HSE06 run on HfBaN2 (space group P4/nmm, no. 129) finished: unit cell volume (8 atoms) = 143.0 Å³
MACE-MPA-0 (machine-learned potential) run on AuK2RbO (space group P4/mmm, no. 123) finished: conventional cell volume (Z = 1) = 154.7 Å³, volume per atom = 30.93 Å³
SevenNet-l3i5 (machine-learned potential) run on NiCdCa2O6 (space group P4/mmm, no. 123) finished: unit-cell volume = 126.8 Å³, number of formula units Z = 1
r2SCAN+U run on Mn11Cu7O24 (space group C2/m, no. 12) finished: unit cell volume = 874.4 Å³, number of atoms in the cell = 84
MS2 run on YRbSeTe (space group R3m, no. 160) finished: cell volume (hexagonal axes, Z = 3) = 405.7 Å³
LDA run on Al4P3Sb (space group P3m1, no. 156) finished: volume of the conventional unit cell = 175.3 Å³, number of formula units Z = 1, volume per atom = 21.92 Å³
HSE06 run on Ga2Tl2S3Se (space group Pm, no. 6) finished: unit-cell volume = 196.2 Å³, number of formula units Z = 1
r2SCAN run on triclinic magnesium pyrovanadate finished: unit cell volume = 265.3 Å³, number of formula units Z = 2
r2SCAN run on Pt9RhCr2 (space group P4/mmm, no. 123) finished: unit cell volume (12 atoms) = 178.6 Å³, volume per atom = 14.88 Å³
r2SCAN+U run on Mn2Fe4O15P3 (space group C2/c, no. 15) finished: unit cell volume (96 atoms) = 1083 Å³, volume per atom = 11.28 Å³
r2SCAN+rVV10 run on Pb3(AsO4)2 (space group P21/c) finished: cell volume = 388.4 Å³, number of atoms in the cell = 26
AM05 run on Al3CuPtNi (space group Pmm2, no. 25) finished: unit cell volume = 95.57 Å³, number of atoms in the cell = 6